Computed values

When Ti6AlP2 [P-62m] is calculated with r²SCAN, the average Bader charge of Ti is 0.97 e, the average Bader charge of Al is -1.73 e and the average Bader charge of P is -2.04 e.
We ran r²SCAN on Ca2MnH6 [Fm-3m, #225] and found that its average Bader charge of Ca is 1.48 e, its average Bader charge of Mn is 0.57 e and its average Bader charge of H is -0.59 e.
We ran r²SCAN on SrCaCuSi3 [Fmmm] and found that its average Bader charge of Sr is 1.36 e, its average Bader charge of Ca is 1.42 e, its average Bader charge of Cu is -0.57 e and its average Bader charge of Si is -0.74 e.
We ran r²SCAN on Ag2Zn3 [I4/mmm, #139] and found that its average Bader charge of Ag is -0.26 e and its average Bader charge of Zn is 0.17 e.
When Ni4Pt15Cu [P4/mmm, #123] is calculated with r²SCAN, the average Bader charge of Ni is 0.56 e, the average Bader charge of Pt is -0.18 e and the average Bader charge of Cu is 0.50 e.
We ran r2SCAN+rVV10 on TlBiIn2Br6 [P21/c, #14] and found that its average Bader charge of Tl is 0.69 e, its average Bader charge of Bi is 1.51 e, its average Bader charge of In is 0.75 e and its average Bader charge of Br is -0.62 e.
We ran r2SCAN+rVV10 on BaHI2 [C2/m, #12] and found that its average Bader charge of Ba is 1.51 e, its average Bader charge of H is -0.02 e and its average Bader charge of I is -0.75 e.
We ran r2SCAN+rVV10 on C13H15Cl4NO4 [P21] and found that its average Bader charge of C is 0.37 e, its average Bader charge of H is 0.13 e, its average Bader charge of O is -1.23 e, its average Bader charge of N is -1.18 e and its average Bader charge of Cl is -0.18 e.